Compound	Space group	Theory	Intensity reflection coefficient at 450 nm [%]	Intensity reflection coefficient at 550 nm [%]	Intensity reflection coefficient at 633 nm [%]	Intensity reflection coefficient at 650 nm [%]
hexagonal BiC2SnZr4	P-6m2, no. 187	DFT (r2SCAN)	45	50	48	49